Calculated properties

PET-OMAD-S (machine-learned potential) gives GeSb2Te4 (I-4m2) a cell volume V of 427.8 Å³ and a number of atoms in the cell of 14.